Calculated properties

tetragonal Pd-Ag-Hg compound Pd4Ag3Hg (P4/mmm); r2SCAN meta-GGA; total spin moment: 0.00 μB/formula unit
LiBaAgS2 (I-4m2); r2SCAN+rVV10; total spin moment per formula unit: 0.00 μB
trigonal nickel gold oxide (NiAu3O6) (P3121); r2SCAN+U; total magnetic moment per formula unit: 1.0 Bohr magnetons
hexagonal lutetium cobalt boride (Lu3Co11B4) (P6/mmm); r2SCAN meta-GGA (remark: the magnetic order is undecided); total spin moment: 10.56 μB per formula unit
orthorhombic MgCd2Se2S (Imm2); r2SCAN+rVV10; total spin moment: 0.00 μB/formula unit
tetragonal lanthanum copper tantalum nitride (La2CuTaN4) (P4/mmm); r2SCAN meta-GGA; magnetic moment per formula unit: 0.00 μB
rhombohedral strontium nickel oxide (SrNi4O8) (R-3m); WC (remark: other calculations of this phase find no net moment); total magnetic moment per formula unit: 1.68 Bohr magnetons
tetragonal Zn2OSe (P4/nmm); r2SCAN+rVV10; magnetic moment: 0.00 μB/formula unit
rhombohedral caesium tin chloride (CsSnCl3) (R3m); r2SCAN+rVV10; magnetic moment: 0.00 μB/formula unit
tetragonal BaCuTeF (P4/nmm); r2SCAN+rVV10; magnetic moment: 0.00 μB per formula unit
orthorhombic magnesium selenate (MgSeO4) (Cmcm); HSE06 hybrid DFT; net moment per formula unit: 0.00 μB
orthorhombic calcium titanium oxide (CaTi2O5) (Pmmn); r2SCAN meta-GGA; total spin moment: 0.00 μB/formula unit
cubic Ba3In2O5Cl2 (I213); r2SCAN+rVV10; total spin moment per formula unit: 0.00 μB
monoclinic sodium cerium oxide (Na5CeO5) (C2/m); r2SCAN meta-GGA; magnetic moment: 1.00 μB/formula unit
cubic molybdenum nickel silicide (MoNiSi) (F-43m); DFT (PBEsol) (remark: another spin order may be lower); total spin moment per formula unit: 1.46 μB
Ti3TaCo2 (P4/mmm); r2SCAN meta-GGA; magnetic moment per formula unit: 1.59 μB
r-boron monosulfide; r2SCAN+rVV10; total magnetic moment: 0.00 μB/formula unit
orthorhombic thallium manganese vanadium fluoride (Tl2MnVF7) (Imma); PBE+U (remark: another spin order may be lower); total spin moment: 7.00 μB per formula unit
CaTeO3 (Pca21); r2SCAN+rVV10; net moment: 0.00 μB/formula unit
TiV2TaO8 (Pm); r2SCAN meta-GGA (remark: another spin order may be lower); total magnetic moment: 3.0 μB/formula unit
TiCrSe2 (P-31m); PBEsol+SOC (remark: doubtful; another spin order may be lower); total moment μ_tot: 2.23 μB per formula unit
InSbSe (P-3m1); r2SCANh; total magnetic moment per formula unit: 0.00 Bohr magnetons
orthorhombic KAlTaO3F3 (I212121); r2SCAN meta-GGA; magnetic moment per formula unit: 0.00 μB
rhombohedral TlSbO3 (R-3); rev-vdW-DF2; magnetic moment: 0.00 μB per formula unit
tetragonal Ru-Fe-Ni compound RuFe2Ni (P4/mmm); PW91 (remark: another spin order may be lower); magnetic moment: 5.15 μB per formula unit
Sc3Ir4Hg2 (I4/mmm); r2SCAN meta-GGA; magnetic moment: 0.00 μB per formula unit
monoclinic manganese iron gallium carbide (Mn2FeGaC) (C2/m); r2SCAN meta-GGA; total magnetic moment per formula unit: 0.00 Bohr magnetons
monoclinic Cs6K4Pd3Pt2C10 (C2/m); r2SCAN meta-GGA; net moment: 0.00 μB/formula unit
Cs12Pb11GeBr24Cl12 (P1); r2SCAN meta-GGA; total magnetic moment per formula unit: 0.00 Bohr magnetons
trigonal CuCd4PS3 (P3m1); HSE06 hybrid DFT; total moment μ_tot: 0.00 μB per formula unit
tetragonal Mg-V-Co-Ga compound MgVCo4Ga2 (P4/mmm); DFT-LDA; magnetic moment: 0.00 μB/formula unit
rhombohedral Fe-Rh-Bi compound FeRh3Bi12 (R-3); r2SCAN+rVV10; total moment μ_tot: 0.00 μB per formula unit